Calculated properties

compound  space group  theory  result
intermetallic NbV2Pt9  P4/mmm, No. 123  r²SCAN  closest V–Pt contact distance 2.73 angstrom; minimum Pt–Pt interatomic distance 2.77 angstrom; closest Nb–Pt contact distance 2.78 angstrom
intermetallic HfFePt2  I4/mmm, No. 139  r²SCAN  closest Fe–Pt contact distance 2.80 angstrom; closest Hf–Pt contact distance 2.80 angstrom
intermetallic TaNb6W3  P2_1/m, No. 11  r²SCAN  closest Nb–W contact distance 2.77 angstrom; minimum Nb–Nb interatomic distance 2.82 angstrom; closest Ta–Nb contact distance 2.83 angstrom
ZrSbSe4  C2/m  r2SCAN+rVV10  closest Zr–Se contact distance 2.70 angstrom; closest Sb–Se contact distance 2.75 angstrom
sodium copper fluoride (NaCu3F6)  Cmmm, No. 65  r2SCAN+U  closest Cu–F contact distance 1.90 angstrom; closest Na–F contact distance 2.42 angstrom
Ba2(H2PO3)2(C2O4)  C2/c, No. 15  r2SCAN+rVV10  closest H–O contact distance 1.01 angstrom; closest C–O contact distance 1.25 angstrom; closest H–P contact distance 1.40 angstrom; closest P–O contact distance 1.51 angstrom; closest Ba–O contact distance 2.69 angstrom
potassium manganese neptunium telluride (K3MnNp2Te6)  C2/m, No. 12  r2SCAN+rVV10  closest Mn–Te contact distance 2.99 angstrom; closest Np–Te contact distance 3.11 angstrom; closest K–Te contact distance 3.46 angstrom
lanthanum indium chloride (La4InCl5)  C2/m, No. 12  r2SCAN+rVV10  closest La–Cl contact distance 2.88 angstrom; closest La–In contact distance 3.11 angstrom
intermetallic Ag5Al  Cm, No. 8  r²SCAN  closest Ag–Al contact distance 2.78 angstrom; minimum Ag–Ag interatomic distance 2.83 angstrom
Hg3GeS2F6  C2/m, No. 12  r²SCAN  closest Ge–F contact distance 1.80 angstrom; closest Hg–S contact distance 2.38 angstrom
intermetallic Y2Zn3Sn3  Pmmm, No. 47  r²SCAN  minimum Zn–Zn interatomic distance 2.97 angstrom; closest Zn–Sn contact distance 2.98 angstrom; closest Y–Sn contact distance 3.11 angstrom; minimum Sn–Sn interatomic distance 3.14 angstrom
NaUBr6  C2  r2SCAN+U  closest U–Br contact distance 2.69 angstrom; closest Na–Br contact distance 2.94 angstrom